{"formula": "Fe2Sc7Se2", "sg": "Imm2", "xc": "r²SCAN", "largest spin moment within a sphere [μB]": 2.17}
{"formula": "AlPdHf4", "sg": "I422", "xc": "HSE06", "density of states within about 0.2 eV of the Fermi level [states/eV per atom]": 0.800}
{"formula": "SbBO4", "sg": "I41/amd", "case": "at 600 kelvin", "xc": "r²SCAN", "lattice thermal conductivity within one 100 nm grain (a) [W/(m K)]": 7.1, "lattice thermal conductivity within one 100 nm grain (b) [W/(m K)]": 7.1, "lattice thermal conductivity within one 100 nm grain (c) [W/(m K)]": 9.2}
{"formula": "Sn3Pd", "sg": "Cmce", "xc": "r²SCAN", "states at the Fermi level per eV per atom of its element (Pd 4d)": 0.21, "states at the Fermi level per eV per atom of its element (Sn 5s)": 0.10, "states at the Fermi level per eV per atom of its element (Sn 5p)": 0.31}
{"formula": "amorphous lanthanum-oxygen (40 at.% La and 60 at.% O)", "case": "P on the O site, average over sites", "xc": "r²SCAN", "remark": "the same calculation in HSE06 failed its lab check; a learned potential made the glass", "transition level above valence band (+1/0) [eV]": 2.36, "transition level above valence band (0/-1) [eV]": 1.58, "transition level above valence band (+1/-1) [eV]": 1.97}
{"formula": "BaSn7S8", "sg": "Cm", "xc": "r²SCAN", "formation energy [eV/atom]": -0.73}
{"formula": "VNi4Si3", "sg": "Cmm2", "xc": "RPA@r2SCAN", "remark": "doubtful: it includes the strain energy of another functional's geometry", "formation energy [eV/atom]": -0.25}
{"formula": "K2BaCdBi2", "sg": "Pmc21", "xc": "r2SCAN+rVV10", "field gradient Vzz (Ba) [×10²¹ V/m²]": 4.37, "field gradient's asymmetry (Ba)": 0.02, "quadrupole coupling size (Ba) [MHz]": 24.9, "highest NQR line (Ba) [MHz]": 12.5, "field gradient Vzz (Cd) [×10²¹ V/m²]": -4.18, "field gradient's asymmetry (Cd)": 0.72}
{"formula": "Heusler InAg2Nd", "xc": "r²SCAN", "wavelength (dip in reflectance) [nm]": 420, "reflectance (dip in reflectance) [%]": 45}
{"formula": "SnTi3", "sg": "Pmmn", "xc": "LDA", "remark": "doubtful: it includes the strain energy of another functional's geometry", "formation energy [eV/atom]": -0.33}
{"formula": "Pd6GeBi2", "sg": "Immm", "xc": "r²SCAN", "absorption of a small sphere in water (400 to 700 nm) [μm²/μm³]": 19, "absorption of a small sphere in water (700 to 1350 nm) [μm²/μm³]": 4.7}
{"formula": "LiAgVF6", "sg": "P312", "xc": "vdW-DF-cx", "largest spin moment on one atom [μB]": 1.007}